AgAsCa (Pnma) by DFT (r2SCAN) => b-axis electron effective mass 0.080 m_0, electron mass parallel to the a-axis 0.13 m_0, electron effective mass along c 0.33 m_0